Calculated properties

B2 TiIr, at 12 GPa by hybrid DFT (HSE06) → calculated band gap 0.0 eV; vs expt.: TiIr (phase not stated) at ambient pressure: band gap 0 eV (a metal, no gap)
TiCuAu4 (Pmmm) by DFT (r2SCAN) → states at the Fermi level per eV per atom of its element (Ti 3d) 1.57, states at the Fermi level per eV per atom of its element (Cu 3d) 0.14, states at the Fermi level per eV per atom of its element (Au 5d) 0.095
CdInNpBr<sub>6</sub> (P-31c) by r²SCAN+U → magnetic moment 0.4 μB per atom
Ca<sub>2</sub>Bi<sub>2</sub>Se<sub>5</sub> (P-3m1), at a temperature of 600 K by r²SCAN+rVV10 → frequency below which heat is carried in 100 nm grains (50%) 46 cm-1, frequency below which heat is carried in 100 nm grains (90%) 129 cm-1